Computed values

Task: estimate the rVV10 result for Co3Mo (P-6m2).
Answer: cell volume V 49.75 Å³, number of atoms in the cell 4 and volume per atom 12.44 Å³

Task: estimate the r2SCAN+rVV10 result for hcp Sc (P6_3/mmc).
Answer: volume of the conventional unit cell 49.50 Å³ and number of atoms in the cell 2

Q: What does r²SCAN give for ZnNi4La2Si3 (P4mm)?
A: The cell volume is 165.6 Å³ and the number of atoms in the cell is 10.

Task: estimate the r²SCAN result for Rh4YP3 (P4/mmm).
Answer: conventional cell volume (8 atoms) 119.0 Å³ and volume per atom 14.87 Å³

Q: What does r²SCAN give for β-Si3N4 (P63/m)?
A: The cell volume (14 atoms) is 145.5 Å³.

Task: estimate the r2SCANh result for chalcopyrite BeSiAs2 (I-42d).
Answer: unit cell volume 301.3 Å³ and number of atoms in the cell 16

Q: What does r²SCAN give for SiS2 (Pna2_1)?
A: The volume of the conventional unit cell is 265.8 Å³ and the number of atoms in the cell is 12.

Q: What does HSE give for AlPt2Pd2 (C2/m)?
A: The conventional cell volume (Z = 2) is 147.2 Å³.

Task: estimate the r²SCAN result for AlMnSi (I4mm).
Answer: unit-cell volume (Z = 2) 71.22 Å³

Q: What does r²SCAN give for Mo2MgN4 (R-3m)?
A: The unit cell volume (hexagonal axes) is 200.8 Å³, the number of atoms in the cell is 21 and the volume per atom is 9.560 Å³.

Q: What does r²SCAN give for GaCo15B16 (Cm)?
A: The volume of the unit cell (Z = 2) is 494.7 Å³.

Task: estimate the r2SCAN+rVV10 result for ZrSc4O (C2/c).
Answer: unit cell volume (Z = 4) 472.3 Å³ and volume per atom 19.68 Å³

Task: estimate the PET-MAD-S 1.6 (machine-learned potential) result for Pb3Sn2S2Te3 (Cm).
Answer: unit-cell volume 622.9 Å³ and number of atoms in the cell 20

Task: estimate the SevenNet-0 (machine-learned potential) result for Mo3Ti4 (R-3m).
Answer: cell volume (hexagonal axes) 338.9 Å³, number of atoms in the cell 21 and volume per atom 16.14 Å³

Q: What does r²SCAN give for Am4YO9 (Imm2)?
A: The volume of the conventional unit cell is 394.5 Å³ and the number of formula units Z is 2.

Task: estimate the SevenNet-l3i5 (machine-learned potential) result for Mn2AlB2 MAB phase (Cmmm).
Answer: conventional cell volume (Z = 2) 90.95 Å³

Task: estimate the MACE-MPA-0 (machine-learned potential) result for CuNiCo2 (I-4m2).
Answer: volume of the conventional unit cell 89.77 Å³ and number of atoms in the cell 8

Task: estimate the r²SCAN result for Al16Nb8ThLa3 (P4/mmm).
Answer: volume of the conventional unit cell (Z = 1) 542.1 Å³

Task: estimate the GGA-PBEsol result for Ga4AgRu2 (I4/mmm).
Answer: unit cell volume (Z = 2) 216.7 Å³

Task: estimate the r2SCAN+rVV10 result for ZnGeSbP (Pna2_1).
Answer: cell volume V (16 atoms) 377.3 Å³

Q: What does PET-MAD-S 1.6+D3(BJ) (machine-learned potential) give for MgZn5S6 (Cm)?
A: The unit cell volume is 475.0 Å³, the number of formula units Z is 2 and the volume per atom is 19.79 Å³.

Task: estimate the mBEEF result for SrSnS2 (Pmc21).
Answer: conventional cell volume 219.9 Å³, number of atoms in the cell 8 and volume per atom 27.49 Å³

Task: estimate the LDA result for Sr3SSe2 (P-3m1).
Answer: unit cell volume 166.8 Å³ and number of formula units Z 1

Task: estimate the r2SCAN+rVV10 result for Al2NiCo5 (I4/mmm).
Answer: unit cell volume (16 atoms) 179.5 Å³